When Nb2Pt9Ag (P4/mmm) is calculated with r2SCAN, the volume of the conventional unit cell is 188.0 Å³ and the number of formula units Z is 1. When Cs<sub>2</sub>W<sub>3</sub>O<sub>9</sub>(TeO<sub>3</sub>) (No. 173) is calculated with revPBE+D3, the volume of the conventional unit cell (Z = 2) is 598.3 Å³. We ran PET-OMat-S (machine-learned potential) on HfGe<sub>3</sub>Si<sub>2</sub>N<sub>8</sub> (No. 160) and found that its volume of the conventional unit cell (hexagonal axes) is 432.2 Å³ and its number of formula units Z is 3. When Mn (No. 225) is calculated with PET-OMat-S (machine-learned potential), the volume of the conventional unit cell is 44.70 Å³ and the number of atoms in the cell is 4.